## Sn5GeSi6N16 in P1, #1
DFT (r2SCAN) results
mean interatomic distance between tin and its 4 nearest neighbouring atoms: 2.025 Å